Computed values

Formula & Symmetry & Method & Calculated E$_g$^dir (G0W0+SOC) [eV] & Smallest vertical gap minus band gap by single-shot GW including spin-orbit effects [eV] \\
\hline
In$_4$SnTe$_7$ & Pmn2$_1$ & G0W0 from r2SCAN (with r2SCAN's spin-orbit coupling added) & 1.74 & 0.05 \\